Simulation summary

At the r²SCAN level, tetragonal RhRuLa2B2N2 (P-4m2) shows an abs(CQ) for B of 1.42 MHz, a max. NQR freq. (B) of 0.717 MHz, a principal EFG component Vzz at the N site of -0.84 ×10²¹ V/m², an asymmetry parameter η of the N EFG tensor of 0.32, an abs(CQ) for N of 0.416 MHz and a max. NQR freq. (N) of 0.345 MHz.
At the r²SCAN level, orthorhombic Nb4SiC2 (Cmcm) shows a 4d-projected electron count per Nb site in the occupied bands of 4.1, an occupied Nb 4d band centre relative to EF of -3.34 eV, a 3p-projected electron count per Si site in the occupied bands of 2.8, an occupied Si 3p band centre relative to EF of -3.83 eV, a 2p-projected electron count per C site in the occupied bands of 3.2 and an occupied C 2p band centre relative to EF of -4.48 eV.
At the r²SCAN level, rhombohedral ordered Sc0.5Ga0.5N (R-3m) (uniaxial strain ε = -2% along [0001]) (remark: doubtful: the pseudopotential, basis or grid may have caused an error) shows a lowest zone-center optical phonon frequency (negative if imaginary) of 166.4 cm⁻¹.
At the r²SCAN level, triclinic Ra2B2O5 (P-1) shows a hydrostatic pressure coefficient of the energy gap of 138 meV/GPa, a calculated dE_g/d ln V of -5.45 eV, a calculated volume deformation potential of the minimum direct band gap of -5.29 eV and a modulus of hydrostatic compression of 39.5 GPa.
According to HSE03, hexagonal ZnGaZr4C2 (P-6m2) has a lowest zone-center optical phonon frequency (negative if imaginary) of 53.70 cm⁻¹.
According to r²SCAN, Gd3Ni13B2 (P6/mmm) has a bulk elastic modulus of 167 GPa.
At the r²SCAN level, tetragonal Mn4VTa5 (P4/mmm) shows a largest local spin moment inside an integration sphere of 0.69 Bohr magnetons.
At the r²SCAN level, orthorhombic In4AuPdEu2 (Amm2) shows a DOS at EF with SOC of 0.84 per eV per atom.
At the LDA (VWN)+SOC level, hexagonal AlMg2 (P63/mmc) shows a density of states N(E) averaged over approximately EF ± 0.2 eV of 0.424 states/eV per atom.
According to r²SCAN, hexagonal Pd2AsTe (P-6m2) has a 4d-projected electron count per Pd site in the occupied bands of 9.2, an occupied Pd 4d band centre relative to EF of -3.36 eV, a 4s-projected electron count per As site in the occupied bands of 1.8, an occupied As 4s band centre relative to EF of -11.05 eV, a 4p-projected electron count per As site in the occupied bands of 3.4 and an occupied As 4p band centre relative to EF of -3.67 eV.
According to r²SCAN, tetragonal Pd9MnLa2 (P4/mmm) has an elastic constant C11 of 167 GPa, an elastic constant C12 of 102 GPa, an elastic constant C13 of 110 GPa, an elastic constant C33 of 170 GPa, an elastic constant C44 of 51.5 GPa and an elastic constant C66 of 45.7 GPa.
At the r²SCAN level, orthorhombic ZrHfC (Imma) shows a bulk elastic modulus of 142 GPa.